First-principles data

Formula & Space group & Theory & Result \\
\hline
Ba2 Ce1 O6 Ta1 & C2/m, No. 12 & r2SCAN+U & formation enthalpy -3.49 eV/atom \\
Se1 Sr1 & P63/mmc, No. 194 & GGA-PBEsol & lowest optical-branch frequency at the BZ center (negative for an imaginary mode) 79.59 cm⁻¹; mean phonon thermal conductivity κph at a temperature of 300 K 6.226 W m⁻¹ K⁻¹; κph(300 K) perpendicular to the c axis 6.272 W m⁻¹ K⁻¹; lattice thermal conductivity κL along c at 300 K 6.136 W m⁻¹ K⁻¹; isotopically pure lattice thermal conductivity κ_pure at 300 K, averaged over x, y and z 6.436 W m⁻¹ K⁻¹ \\